Simulation summary

formula	functional	remark	n-type Schottky barrier [eV]	p-type Schottky barrier [eV]
CuTe(001) contact to orthorhombic perovskite BaTiO3(100)	r2SCAN+rVV10 with HSE06 band edges	this method failed a lab check: a barrier's change between two metals on one substrate	2.82	0.70
Au(111) contact to Mg3P2O8(011)	r2SCAN+rVV10 with HSE06 band edges	this method failed a lab check: a barrier's change between two metals on one substrate	3.58	3.66
C2/m CuAl(11-2) on Fd-3m La2Zr2O7(110)	r2SCAN+rVV10 with HSE06 band edges	this method failed a lab check: a barrier's change between two metals on one substrate	1.48	4.06
Fm-3m Fe3Al(100) on I41/a BaWO4(001)	r2SCAN+rVV10 with HSE06 band edges	this method failed a lab check: a barrier's change between two metals on one substrate	1.03	5.19